Calculations on Li₂RhAl (F4̄3m, cubic) with DFT (PBEsol) yield a bulk modulus B of 88 GPa.
Calculations on Na₂CuCoF₆ (P1̄, triclinic) with DFT (r2SCAN) yield a density of 4.05 g/cm³, a formation energy with respect to competing phases of 1 meV/atom and an energy of cohesion of 4.04 eV atom⁻¹.